DFT results

Crystal	Space group	Method	L* value	CIELAB a* (+ red, − green)	Color parameter b*	Colour coordinate C* (CIELAB)
tetragonal AlGa₂CuSr	I-4m2	DFT-r2SCAN	77	-5	-3	6
orthorhombic PdIrGe₂	Pmn2₁	DFT-r2SCAN	76	-1	0.00	1
SrZn2Ga5	Immm	DFT-r2SCAN	89	0.00	0.00	0.00
monoclinic Zn₂Pd₈Ti	C2/m	DFT-r2SCAN	85	-1	2	2
orthorhombic RhZr₂Ge	Pmc2₁	DFT-r2SCAN	79	-1	4	4
orthorhombic AuGeS	Pca2₁	DFT-r2SCAN	77	-2	8	8
cubic Ce₃CBi	Pm-3m	DFT-r2SCAN	65	2	-5	5
CaSn2Bi	P4/mmm	r2SCAN+rVV10	91	-1	4	4
rhombohedral Ag₄Pt₂Pd	R-3m	DFT-r2SCAN	82	1	3	3
trigonal Ni₂CoSb₆	P-31m	DFT-r2SCAN	86	0.00	0.00	0.00
orthorhombic Sn₂YSe₄	Cmcm	r2SCAN+rVV10	72	-7	-1	7
orthorhombic Al₁₀Ni₂Y	Cmcm	DFT-r2SCAN	85	0.00	2	2
La3Ni7Au2	R-3m	DFT-r2SCAN	79	2	2	3
cubic RhCoZrHf	F-43m	DFT-r2SCAN	74	3	5	6
monoclinic Ga₇Ba	C2/m	DFT-r2SCAN	86	0.00	1	1
tetragonal Ga₅In	P4/mmm	DFT-r2SCAN	97	0.00	0.00	0.00
tetragonal ZnPt₄Ba₂As₃	P-4m2	DFT-r2SCAN	75	-4	12	13
rhombohedral Zn₁₅Pt₂Sr₂	R-3m	DFT-r2SCAN	86	0.00	4	4
tetragonal Zr₄HfC₄	I4/m	DFT-r2SCAN	73	-2	4	4
tetragonal Cu₂TiZr₂Hf	P4mm	DFT-r2SCAN	81	-2	-2	3
hexagonal Al₇Mn₃Sc₃Si₅	P6₃/mmc	DFT-r2SCAN	78	1	1	1
tetragonal ZnAu₂Ba₃	P4/mmm	DFT-r2SCAN	73	0.00	4	4
Sr2ZnIn8	P4/mmm	DFT-r2SCAN	91	1	1	2
Ca5Mg2Al	Pbam	DFT-r2SCAN	85	-2	7	7
tetragonal IrRh₄V₅	P4/mmm	DFT-r2SCAN	85	-1	0.00	1
hexagonal GaNi₃B	P6₃/mmc	DFT-r2SCAN	72	1	6	6
Pd5AgAu6	Cmmm	DFT-r2SCAN	80	1	5	5
tetragonal ZnRu₄Ti₃	P4/mmm	DFT-r2SCAN	80	-2	-3	3
hexagonal GaNi₆Nb	P-6m2	DFT-r2SCAN	82	1	1	1
orthorhombic CuSi₂P₃	Imm2	DFT-r2SCAN	69	-1	-5	5
cubic SnCu₅	F-43m	DFT-r2SCAN	84	4	1	4
La6Zn5Sb	Cmmm	DFT-r2SCAN	82	-3	10	11